Simulation summary

Q: What does r²SCAN+rVV10 give for AuGeTe in P1?
A: The E$_{hull}$ is 115 meV per atom, the cohesive energy is 3.40 eV per atom, the electronic density of states at the Fermi level N(E$_F$) is 0.03 per eV per atom, the γ$_{band}$ is 0.24 mJ/(mol K²), the density is 8.24 g/cc and the DFT+SOC formation energy is 0.068 eV per atom.

Task: estimate the r2SCAN result for Hf$_4$MnIr$_3$ intermetallic in I4/mmm.
Answer: E$_{hull}$ 68 meV per atom, cohesive energy 7.03 eV per atom, electronic density of states at the Fermi level N(E$_F$) 0.46 per eV per atom, γ$_{band}$ 8.64 mJ/(mol K²), density 16.4 g/cc and DFT+SOC formation energy -0.786 eV per atom

Q: What does r2SCAN give for Mg$_4$AgAl intermetallic in I422?
A: The E$_{hull}$ is 31 meV per atom, the cohesive energy is 2.28 eV per atom, the electronic density of states at the Fermi level N(E$_F$) is 0.38 per eV per atom, the γ$_{band}$ is 5.28 mJ/(mol K²) and the density is 3.12 g/cc.

Q: What does r2SCAN give for ordered Zr$_{0.75}$Ti$_{0.25}$Fe$_2$ in R3m?
A: The E$_{hull}$ is 2 meV per atom, the cohesive energy is 5.13 eV per atom, the electronic density of states at the Fermi level N(E$_F$) is 0.61 per eV per atom, the γ$_{band}$ is 4.29 mJ/(mol K²) and the density is 7.32 g/cc.

Task: estimate the r2SCAN result for barium gold aluminum germanide (Ba$_2$Au$_2$Al$_6$Ge$_3$) in I4mm.
Answer: E$_{hull}$ 15 meV per atom, cohesive energy 3.91 eV per atom, electronic density of states at the Fermi level N(E$_F$) 0.22 per eV per atom, γ$_{band}$ 6.8 mJ/(mol K²), density 6.08 g/cc and DFT+SOC formation energy -0.537 eV per atom

Q: What does r2SCAN give for Li2Ni12P7 in P-6?
A: The E$_{hull}$ is 0.0 meV per atom, the cohesive energy is 4.55 eV per atom, the electronic density of states at the Fermi level N(E$_F$) is 0.52 per eV per atom, the γ$_{band}$ is 26.0 mJ/(mol K²) and the density is 6.39 g/cc.

Task: estimate the r²SCAN+U result for bismuth iron platinum oxide (BiFePtO$_6$) in P-31c.
Answer: 50 K vibrational entropy 10.8 J/(mol K), 100 K vibrational entropy 43.2 J/(mol K), 200 K vibrational entropy 114.3 J/(mol K), 298 K vibrational entropy 176.4 J/(mol K), 600 K vibrational entropy 312.3 J/(mol K) and 1000 K vibrational entropy 422.1 J/(mol K)

Task: estimate the r2SCAN result for La2RuPN in P4/nmm.
Answer: E$_{hull}$ 108 meV per atom, cohesive energy 5.70 eV per atom, electronic density of states at the Fermi level N(E$_F$) 0.60 per eV per atom, γ$_{band}$ 7.05 mJ/(mol K²) and density 7.07 g/cc

Q: What does r2SCAN give for Pt$_2$CuAg intermetallic in R-3m?
A: The E$_{hull}$ is 2 meV per atom, the cohesive energy is 4.66 eV per atom, the electronic density of states at the Fermi level N(E$_F$) is 0.38 per eV per atom, the γ$_{band}$ is 3.60 mJ/(mol K²), the density is 15.73 g/cc and the DFT+SOC formation energy is -0.119 eV per atom.

Task: estimate the r2SCAN result for La3Pd2Pt2Ge4 in Immm.
Answer: E$_{hull}$ 0.0 meV per atom, cohesive energy 5.33 eV per atom, electronic density of states at the Fermi level N(E$_F$) 0.63 per eV per atom, γ$_{band}$ 16.3 mJ/(mol K²), density 9.25 g/cc and DFT+SOC formation energy -1.059 eV per atom

Q: What does r²SCAN+rVV10 give for Br6 Mg1 Sb1 in R-3m?
A: The E$_{hull}$ is 112 meV per atom, the cohesive energy is 2.55 eV per atom, the electronic density of states at the Fermi level N(E$_F$) is 0.42 per eV per atom, the γ$_{band}$ is 8.00 mJ/(mol K²), the density is 3.31 g/cc and the DFT+SOC formation energy is -0.856 eV per atom.

Q: What does r2SCAN give for ScMg$_3$Au$_2$ intermetallic in Pmc2$_1$?
A: The E$_{hull}$ is 8 meV per atom, the cohesive energy is 3.25 eV per atom, the electronic density of states at the Fermi level N(E$_F$) is 0.51 per eV per atom, the γ$_{band}$ is 7.26 mJ/(mol K²), the density is 7.16 g/cc and the DFT+SOC formation energy is -0.605 eV per atom.